First-principles data

PET-OMat-S (machine-learned potential) predicts that NbTiSi$_2$ (space group Pmmm) has a conventional cell volume (Z = 1) of 61.53 Å³.
B3LYP predicts that CdSe (space group Fm-3m) has a cell volume V of 194.2 Å³, a number of atoms in the cell of 8 and a volume per atom of 24.28 Å³.
PET-OMAD-S (machine-learned potential) predicts that GeSi$_5$N$_8$ (space group Pm) has a unit cell volume of 151.0 Å³ and a number of formula units Z of 1.
r2SCAN predicts that Mg3PdAl (space group Pmmn) has a unit cell volume (Z = 2) of 192.5 Å³.
r2SCAN+rVV10 gives Ba2AuO2Br (space group Immm) a cell volume V (12 atoms) of 283.9 Å³.
r2SCAN+rVV10 predicts that Sc$_9$Mg$_3$O$_2$ (space group P$\bar{3}$m1) has a cell volume (Z = 1) of 275.7 Å³ and a volume per atom of 19.69 Å³.
PET-OMAD-S (machine-learned potential) predicts that Al4AsP3 (space group P-43m) has a volume of the unit cell of 168.3 Å³ and a number of formula units Z of 1.
r2SCAN predicts that La$_3$Mg$_4$Ge$_4$ (space group Immm) has a volume of the unit cell (22 atoms) of 526.9 Å³ and a volume per atom of 23.95 Å³.
SevenNet-0 (machine-learned potential) predicts that W8CoPtSi2 (space group P422) has a unit cell volume (12 atoms) of 178.8 Å³.
LDA gives Nb$_3$B$_2$ (space group P4/mbm) a volume of the conventional unit cell (10 atoms) of 122.2 Å³ and a volume per atom of 12.22 Å³.
r2SCAN-L gives CoCu$_3$Al$_6$ (space group P3m1) a unit cell volume (10 atoms) of 142.1 Å³.
PBEsol gives Fr$_3$NaBrCl$_3$ (space group Amm2) a unit cell volume (16 atoms) of 630.8 Å³ and a volume per atom of 39.43 Å³.
r2SCAN+rVV10 gives Rb2SiCl6 (space group Fm-3m) a unit cell volume (36 atoms) of 922.0 Å³.
r2SCAN+rVV10 gives AuSn$_{15}$Te$_{16}$ (space group R3m) a volume of the conventional unit cell (hexagonal axes, 96 atoms) of 3038 Å³ and a volume per atom of 31.65 Å³.
revPBE gives LiClO$_4$ (space group Pnma) a unit cell volume (Z = 4) of 336.7 Å³.
PET-OMAD-S+D3(BJ) (machine-learned potential) gives Sc5CuS8 (space group F-43m) a cell volume V of 1109 Å³ and a number of formula units Z of 4.